| Crystal | Symmetry | Functional | Remark | Result |
|---|---|---|---|---|
| TaMoSi3C5 | R3m | PBEsol | - | unit cell volume (hexagonal axes) 346.5 Å³; number of atoms in the cell 30; volume per atom 11.55 Å³ |
| ZrSc2PbO6 | I-42m | PBEsol | - | unit cell volume (Z = 2) 247.5 Å³; volume per atom 12.38 Å³ |
| PdPt | I41/amd | PBE | - | unit cell volume (Z = 4) 123.2 Å³ |
| PtCoO2 | R-3m | r2SCAN | - | unit cell volume (hexagonal axes, 12 atoms) 122.7 Å³; volume per atom 10.23 Å³ |
| RuCaF6 | R-3 | r2SCAN | - | unit cell volume (hexagonal axes) 359.3 Å³; number of formula units Z 3 |
| ordered GaTe0.5Se0.5 | P3m1 | PBE+D3 | - | unit cell volume (8 atoms) 226.3 Å³; volume per atom 28.28 Å³ |
| WV6N7 | R-3 | PET-OMat-S (machine-learned potential) | - | unit cell volume (hexagonal axes) 378.8 Å³; number of atoms in the cell 42 |
| TiReSi | P-62m | PBE | - | unit cell volume (9 atoms) 130.3 Å³ |
| Ba2SiGeO6 | P21 | r2SCAN | - | unit cell volume 333.1 Å³; number of formula units Z 2; volume per atom 16.65 Å³ |
| IrSi2 | Fm-3m | r2SCAN | - | unit cell volume (12 atoms) 182.9 Å³ |
| hR6-CaSi2 | - | r2SCAN | - | unit cell volume (hexagonal axes, Z = 6) 393.5 Å³ |
| ZnMgCl4 | C2/m | PBEsol+D3 | - | unit cell volume 248.2 Å³; number of formula units Z 2 |
| WSTe | P63mc | PBE+D3(BJ) | - | unit cell volume (6 atoms) 122.5 Å³ |
| TaScO4 | P21 | PET-MAD-S 1.6 (machine-learned potential) | - | unit cell volume (Z = 2) 130.7 Å³; volume per atom 10.89 Å³ |
| OsB | P-6m2 | TPSS | - | unit cell volume (Z = 1) 20.73 Å³; volume per atom 10.37 Å³ |
| GaRu3 | P63/mmc | LAK | - | unit cell volume 114.8 Å³; number of formula units Z 2 |
| HgSn2ZnSe4 | P2/m | PET-OMat-S (machine-learned potential) | - | unit cell volume (8 atoms) 198.0 Å³ |
| Zn8Mg15PbSe16S8 | P1 | r2SCANh | - | unit cell volume (Z = 1) 1162 Å³ |
| Th3LaN5 | P3m1 | r2SCAN | - | unit cell volume (Z = 1) 165.1 Å³; volume per atom 18.34 Å³ |
| magnetite (Fe3O4) | Fd-3m | r2SCAN | - | unit cell volume 603.4 Å³; number of atoms in the cell 56 |
| ZrBaAs2O8 | P-3 | HSE06 | - | unit cell volume 194.1 Å³; number of atoms in the cell 12 |
| Ga2Ge2O7 | C2/c | MACE-MPA-0 (machine-learned potential) | - | unit cell volume (Z = 4) 551.5 Å³ |
| LuHCl | P4/nmm | r2SCAN+rVV10 | - | unit cell volume 94.20 Å³; number of formula units Z 2 |
| SnSi5Ge6 | Pmm2 | PBEsol | - | unit cell volume 267.4 Å³; number of formula units Z 1 |
| MgPt6Zn8 | R-3 | r2SCAN | - | unit cell volume (hexagonal axes, 45 atoms) 730.4 Å³ |
| ScVNi6 | P63/mmc | r2SCAN | - | unit cell volume 183.8 Å³; number of formula units Z 2 |
| Be3P2 | P-3m1 | r2SCAN | - | unit cell volume 133.7 Å³; number of atoms in the cell 10 |
| La2Y2BiSb | Imma | HISS | - | unit cell volume 764.6 Å³; number of atoms in the cell 24 |
| Nb4Hf2B4C | C2 | PBE | - | unit cell volume 298.4 Å³; number of atoms in the cell 22; volume per atom 13.57 Å³ |
| Sn2Mn2Lu | I4/mmm | PBEsol | not the ground state | unit cell volume 201.7 Å³; number of atoms in the cell 10 |
| MgIr3 | Imm2 | HSE06 | - | unit cell volume 113.5 Å³; number of atoms in the cell 8; volume per atom 14.19 Å³ |
| NbInSn | Cmcm | BEEF-vdW | - | unit cell volume (12 atoms) 256.5 Å³; volume per atom 21.37 Å³ |